Ba$_3$Sc$_4$O$_9$ in R$\bar{3}$m, interstitial Br atom / r²SCAN, against HSE06's band edges / defect donor level below the conduction band edge: 4.16 eV / acceptor ionization energy: 1.98 eV / ionisation energy of the defect's deepest level with respect to the closer band edge: 1.98 eV
Al$_2$SiTe in I$\bar{4}$2d, interstitial Cd atom / r²SCAN, against HSE06's band edges / defect donor level below the conduction band edge: 0.57 eV / ionisation energy of the defect's deepest level with respect to the closer band edge: 0.67 eV
InAsS3 in Cmc21, interstitial F / r²SCAN+rVV10, against HSE06's band edges / defect donor level below the conduction band edge: 0.99 eV / acceptor ionization energy: 0.50 eV / ionisation energy of the defect's deepest level with respect to the closer band edge: 0.50 eV
Mg$_8$ZnN$_6$ in P6$_3$/mcm, Ge on the N site / r²SCAN, against HSE06's band edges / defect donor level below the conduction band edge: 1.25 eV / acceptor ionization energy: 1.39 eV / ionisation energy of the defect's deepest level with respect to the closer band edge: 0.93 eV
wurtzite GaN in P6$_3$mc, Fe on the Ga site / r²SCAN, against HSE06's band edges / defect donor level below the conduction band edge: 2.62 eV / acceptor ionization energy: 3.07 eV / ionisation energy of the defect's deepest level with respect to the closer band edge: 0.58 eV
MgB$_9$N in R$\bar{3}$m, interstitial Ag atom / a hydrogen-like model (on r²SCAN's band mass) (remark: a hydrogen-like estimate) / defect donor level below the conduction band edge: 0.03 eV / ionisation energy of the defect's deepest level with respect to the closer band edge: 0.03 eV
C$_6$H$_{12}$O in Pc, Mg on the C site / r²SCAN+rVV10, against HSE06's band edges / defect donor level below the conduction band edge: 4.77 eV / acceptor ionization energy: 6.49 eV / ionisation energy of the defect's deepest level with respect to the closer band edge: 2.39 eV
Sr$_4$HfO$_6$ in R$\bar{3}$c, interstitial Se atom / r²SCAN, against HSE06's band edges / defect donor level below the conduction band edge: 3.66 eV / acceptor ionization energy: 3.73 eV / ionisation energy of the defect's deepest level with respect to the closer band edge: 1.71 eV
Be$_2$PoTe in Pna2$_1$, interstitial H atom / r²SCAN, against HSE06's band edges / defect donor level below the conduction band edge: 2.22 eV / ionisation energy of the defect's deepest level with respect to the closer band edge: 0.43 eV / acceptor ionization energy: 0.43 eV / formation energy of H_i⁺ at the VBM: 1.64 eV
La$_3$Ga$_5$O$_{12}$ in Ia$\bar{3}$d, Ag on the La site / r²SCAN, against HSE06's band edges / defect donor level below the conduction band edge: 4.00 eV / acceptor ionization energy: 1.45 eV / ionisation energy of the defect's deepest level with respect to the closer band edge: 2.34 eV
Aurivillius-phase SrBi$_2$Ta$_2$O$_9$ in Cmc2$_1$, Ge on the Bi site / r²SCAN, against HSE06's band edges / defect donor level below the conduction band edge: 1.22 eV / acceptor ionization energy: 2.53 eV / ionisation energy of the defect's deepest level with respect to the closer band edge: 1.22 eV
orthorhombic Al$_2$Mo$_3$O$_{12}$, Ti on the Al site / r²SCAN, against HSE06's band edges / defect donor level below the conduction band edge: 1.66 eV / acceptor ionization energy: 4.64 eV / ionisation energy of the defect's deepest level with respect to the closer band edge: 1.66 eV
tetragonal SiS2 in I-42d, Mn on Si's site / r²SCAN, against HSE06's band edges / defect donor level below the conduction band edge: 3.41 eV / acceptor ionization energy: 1.56 eV / ionisation energy of the defect's deepest level with respect to the closer band edge: 1.56 eV
SrCa$_2$O$_3$ in P$\bar{3}$m1, interstitial Ni atom / r²SCAN, against HSE06's band edges / defect donor level below the conduction band edge: 1.11 eV / ionisation energy of the defect's deepest level with respect to the closer band edge: 2.33 eV
2H-LiNbSe2 in P63/mmc, interstitial H / r²SCAN, against HSE06's band edges / defect donor level below the conduction band edge: 0.19 eV / ionisation energy of the defect's deepest level with respect to the closer band edge: 0.19 eV / formation energy of H_i⁺ at the VBM: 0.85 eV
CuBe2AlS4 in Pmn21, Ni on Cu's site / r²SCAN, against HSE06's band edges / defect donor level below the conduction band edge: 2.99 eV / acceptor ionization energy: 2.50 eV / ionisation energy of the defect's deepest level with respect to the closer band edge: 1.47 eV / acceptor-related photoluminescence band maximum ħω_max: 2.25 eV / classical capture barrier: 5.08 eV
ordered GeSe$_{0.25}$S$_{0.75}$ in P$\bar{1}$, Bi on the Se site / r²SCAN+rVV10, against HSE06's band edges / defect donor level below the conduction band edge: 1.53 eV / acceptor ionization energy: 0.57 eV / ionisation energy of the defect's deepest level with respect to the closer band edge: 0.57 eV / defect luminescence band maximum: 0.83 eV / classical capture barrier: 0.75 eV
Hg$_2$CdTe$_2$Se in Cmc2$_1$, interstitial Cl atom / a hydrogen-like model (on r²SCAN+rVV10's band mass) (remark: a hydrogen-like estimate) / defect donor level below the conduction band edge: 0.00 eV / ionisation energy of the defect's deepest level with respect to the closer band edge: 0.00 eV
Th3P4-type Zr$_3$N$_4$, interstitial Cu atom / a hydrogen-like model (on r²SCAN's band mass) (remark: a hydrogen-like estimate) / defect donor level below the conduction band edge: 0.00 eV / ionisation energy of the defect's deepest level with respect to the closer band edge: 0.00 eV
chalcopyrite ZnGeN$_2$, Te on the N site / a hydrogen-like model (on r²SCAN's band mass) (remark: a hydrogen-like estimate) / defect donor level below the conduction band edge: 0.03 eV / ionisation energy of the defect's deepest level with respect to the closer band edge: 0.03 eV
HgCdSeS in R3m, interstitial Cd / a hydrogen-like model (on r²SCAN's band mass) (remark: a hydrogen-like estimate) / defect donor level below the conduction band edge: 0.00 eV / ionisation energy of the defect's deepest level with respect to the closer band edge: 0.02 eV
CdZn3S4 in P-43m, interstitial Ga / r²SCAN, against HSE06's band edges / defect donor level below the conduction band edge: 0.56 eV / acceptor ionization energy: 2.75 eV / ionisation energy of the defect's deepest level with respect to the closer band edge: 1.34 eV
AuO in C2/m, interstitial Li atom / a hydrogen-like model (on r²SCAN+rVV10's band mass) (remark: a hydrogen-like estimate) / defect donor level below the conduction band edge: 0.12 eV / ionisation energy of the defect's deepest level with respect to the closer band edge: 0.12 eV
orpiment (As$_2$S$_3$), Ge on the As site / r²SCAN+rVV10, against HSE06's band edges / defect donor level below the conduction band edge: 1.62 eV / acceptor ionization energy: 1.16 eV / ionisation energy of the defect's deepest level with respect to the closer band edge: 1.16 eV / acceptor-related photoluminescence band maximum ħω_max: 0.94 eV / classical capture barrier: 0.36 eV